DFT (r2SCAN) gives CrVO4-type indium(III) phosphate a second-order elastic constant C11 of 264 GPa, a second-order elastic constant C12 of 68.5 GPa, a second-order elastic constant C13 of 87.5 GPa, a second-order elastic constant C22 of 129 GPa, a second-order elastic constant C23 of 48.8 GPa and a second-order elastic constant C33 of 165 GPa.

r2SCAN+rVV10 gives C12H10Br4 (space group P-1, #2) a second-order elastic constant C45 of 1.1 GPa, a second-order elastic constant C46 of 0.0 GPa and a second-order elastic constant C56 of -0.1 GPa.

r2SCAN+rVV10 predicts that NbBrCl3 (space group C2/m, #12) has a second-order elastic constant C46 of 0.8 GPa.

r2SCAN+rVV10 predicts that C15H11NOS2 (space group P-1, #2) has a second-order elastic constant C45 of -0.6 GPa, a second-order elastic constant C46 of 0.2 GPa and a second-order elastic constant C56 of -1.9 GPa.

DFT (r2SCAN) gives V6CrPt (space group Amm2, #38) a second-order elastic constant C44 of 98.5 GPa, a second-order elastic constant C55 of 62.7 GPa and a second-order elastic constant C66 of 72.7 GPa.

DFT (r2SCAN) gives Sc4CO (space group Imma, #74) a second-order elastic constant C11 of 191 GPa, a second-order elastic constant C12 of 32.9 GPa, a second-order elastic constant C13 of 73.1 GPa, a second-order elastic constant C22 of 202 GPa, a second-order elastic constant C23 of 80.9 GPa and a second-order elastic constant C33 of 152 GPa.

r2SCAN+U gives SmCoB5O10 (space group P21/c, #14) a second-order elastic constant C44 of 99.3 GPa, a second-order elastic constant C55 of 85.1 GPa, a second-order elastic constant C66 of 86.5 GPa, a second-order elastic constant C15 of 45.9 GPa, a second-order elastic constant C25 of 9.5 GPa and a second-order elastic constant C35 of -4.1 GPa.

DFT (r2SCAN) predicts that Ba4Bi3ZnO12 (space group Im-3m, #229) has a second-order elastic constant C11 of 216 GPa, a second-order elastic constant C12 of 74.8 GPa and a second-order elastic constant C44 of 69.2 GPa.

DFT (r2SCAN) predicts that Na3GaP2 (space group Ibam, #72) has a second-order elastic constant C44 of 10.5 GPa, a second-order elastic constant C55 of 22.1 GPa and a second-order elastic constant C66 of 25.6 GPa.

DFT (r2SCAN) gives Pr2Ru2O7 (praseodymium ruthenate) (space group Fd-3m, #227) a second-order elastic constant C11 of 299 GPa, a second-order elastic constant C12 of 147 GPa and a second-order elastic constant C44 of 87.7 GPa.

DFT (r2SCAN) predicts that SrHfO3 (strontium hafnium oxide) (space group Imma, #74) has a second-order elastic constant C11 of 299 GPa, a second-order elastic constant C12 of 71.6 GPa, a second-order elastic constant C13 of 120 GPa, a second-order elastic constant C22 of 311 GPa, a second-order elastic constant C23 of 93.1 GPa and a second-order elastic constant C33 of 333 GPa.

DFT (r2SCAN) predicts that Mn4NiAuN2 (space group P-6m2, #187) has a second-order elastic constant C11 of 234 GPa, a second-order elastic constant C12 of 91.4 GPa, a second-order elastic constant C13 of 94.7 GPa, a second-order elastic constant C33 of 258 GPa and a second-order elastic constant C44 of 74.4 GPa.

r2SCAN+rVV10 gives C3H7FeN2O2S (space group P-1, #2) a second-order elastic constant C44 of 7.4 GPa, a second-order elastic constant C55 of 4.1 GPa, a second-order elastic constant C66 of 6.4 GPa, a second-order elastic constant C14 of 1.1 GPa, a second-order elastic constant C15 of 0.8 GPa and a second-order elastic constant C16 of -0.7 GPa.

DFT (r2SCAN) gives MgWRh6 (space group P4/mmm, #123) a second-order elastic constant C11 of 434 GPa, a second-order elastic constant C12 of 89.2 GPa, a second-order elastic constant C13 of 187 GPa, a second-order elastic constant C33 of 383 GPa, a second-order elastic constant C44 of 185 GPa and a second-order elastic constant C66 of 83.9 GPa.

DFT (r2SCAN) gives Co12Pt17 (space group I-43m, #217) a second-order elastic constant C11 of 366 GPa, a second-order elastic constant C12 of 173 GPa and a second-order elastic constant C44 of 40.2 GPa.

DFT (r2SCAN) predicts that K2CrO4 (potassium chromate(VI)) (space group Pnma, #62) (remark: elastically unstable) has a second-order elastic constant C44 of -0.7 GPa, a second-order elastic constant C55 of 18.5 GPa and a second-order elastic constant C66 of 15.7 GPa.